Simulation summary

| Formula | Space group | Case | Functional | Remark | Result |
|---|---|---|---|---|---|
| rock salt ThGe | - | - | r²SCAN+rVV10 | - | calculated energy band gap 0.0 eV |
| cubic tantalum(IV) carbide | - | -0.8% biaxial strain in the (001) plane | MACE-MPA-0 (machine-learned potential) | - | lowest ω_opt(Γ) (< 0 if imaginary) 444.8 1/cm |
| CsCu3O4 | P4/mmm | - | r²SCAN+rVV10 | - | theoretical density 4.61 g/cm³; signed distance to the hull of all other phases (positive above) 58 meV per atom; cohesive energy Ec 3.99 eV per atom |
| Ca2P2Se6 | P21/c | - | an independent-particle absorption spectrum (r²SCAN, shifted to HSE06's gap) | - | birefringence at a wavelength of 589 nm 0.094; 589 nm refractive index 2.67; calculated blueshift of the optical absorption onset from the electronic band gap 0.14 eV |
| NaAu3HfSe4 | P-43m | - | r²SCAN+rVV10 | - | heat of formation -0.6 eV per atom |
| KFe2N2 | I4/mmm | - | DFT (r2SCAN) | - | theoretical density 3.81 g/cm³; cohesive energy Ec 4.04 eV per atom; density of states at the Fermi level 0.264 per eV per atom |
| TiMoC | R3m | - | MACE-MPA-0 (machine-learned potential) | without LO-TO splitting | maximum zone-center phonon frequency (no LO-TO splitting) 502 1/cm |
| ThSbAs | P4/nmm | - | r²SCAN+rVV10 | - | theoretical density 8.98 g/cm³; cohesive energy Ec 5.24 eV per atom; density of states at the Fermi level 0.263 per eV per atom |